BiBrTe on MoS2 was studied in r²SCAN+rVV10, where its E_bind equals 14.25 meV/Å^2, its interfacial distance equals 3.516 Å and its dipole-induced potential step at the interface equals -0.077 eV.

the 2D heterostructure PbFI/HfSe2 was studied in r²SCAN+rVV10, where its E_bind equals 11.39 meV/Å^2 and its interfacial distance equals 3.613 Å.

Within r²SCAN+rVV10, the 2D heterostructure CdBr2/MoSi2N4 is found to have an E_bind of 14.5 meV/Å^2, an interfacial distance of 3.39 Å and a dipole-induced potential step at the interface of 0.0230 eV.

the 2D heterostructure WSeS/In2Se3-oct was studied in r²SCAN+rVV10, where its E_bind equals 15.57 meV/Å^2, its interfacial distance equals 3.375 Å and its dipole-induced potential step at the interface equals -0.129 eV.

Within r²SCAN+rVV10, the 2D heterostructure WSi2N4/PtTe2 is found to have an E_bind of 16.7 meV/Å^2, an interfacial distance of 3.54 Å and a dipole-induced potential step at the interface of -0.206 eV.

Within r²SCAN+rVV10, In2Se3-oct on antimonene (remark: unreliable, as it has next to no gap) is found to have an E_bind of 13.5 meV/Å^2, an interfacial distance of 3.53 Å and a dipole-induced potential step at the interface of 0.594 eV.

Within r²SCAN+rVV10, the 2D heterostructure MoSi2N4/BiTeCl (remark: unreliable, as it has next to no gap) is found to have an E_bind of 13.58 meV/Å^2 and an interfacial distance of 3.227 Å.

the 2D heterostructure Ca(OH)2/PtS2 was studied in r²SCAN+rVV10, where its E_bind equals 12.8 meV/Å^2, its interfacial distance equals 2.31 Å and its dipole-induced potential step at the interface equals -0.244 eV.